TaNbN in P3m1 by MACE-MPA-0 (machine-learned potential) => conventional cell volume 40.11 Å³, number of atoms in the cell 3
NaN3 in C2/m by PBEsol => conventional cell volume 116.0 Å³, number of formula units Z 2
MgNiPt₂O₆ in R3 by r²SCAN+U => conventional cell volume (hexagonal axes, Z = 3) 314.1 Å³, volume per atom 10.47 Å³
Ti₂O(PO₄)₂ in I4/m by r2SCAN => volume of the conventional unit cell 455.8 Å³, number of atoms in the cell 26